formula & space group & system & method & remark & result \\
\hline
orthorhombic Ca2MgPt2 & Immm, No. 71 & (100) surface, 8.6-Å-thick slab & HSEsol & doubtful: it includes the strain energy of another functional's geometry & surface energy σ 1.07 J m⁻² \\
antiperovskite Ni3CdN & - & - & r2SCAN & - & Wulff shape elongation 1; flatness of the crystal's equilibrium form 1; fractional area of the dominant set of symmetry-equivalent faces on the Wulff polyhedron 40 %; weighted surface energy γ̄ (Wulff shape) 1.588 J m⁻²; 5 nm particle formation energy 0.040 eV atom⁻¹; sphericity Ψ of the equilibrium particle shape 0.94 \\
monoclinic YAl3N4 & Cm, No. 8 & Cu_i defect & r2SCAN & - & volume change on inserting one Cu atom 21.4 Å³; change in total magnetization of the cell upon insertion of one Cu atom 1 μ_B \\
orthorhombic V5CrRu6 & Cmmm, No. 65 & - & r2SCAN & - & magnetization M 0.49 Bohr magnetons per atom \\